{"formula": "Ir2InAl", "sg": "P4/mmm", "xc": "r2SCAN", "volume of the conventional unit cell [Å³]": 60.44, "number of formula units Z": 1}
{"formula": "Co2PdPtGe2", "sg": "P4mm", "xc": "r2SCAN", "volume of the conventional unit cell [Å³]": 82.32, "number of formula units Z": 1}
{"formula": "V2Zn3", "sg": "I4/mmm", "xc": "r2SCAN", "volume of the conventional unit cell (10 atoms) [Å³]": 138.4}
{"formula": "Li3Cl2At", "sg": "Imm2", "xc": "AM05", "volume of the conventional unit cell [Å³]": 304.0, "number of formula units Z": 2}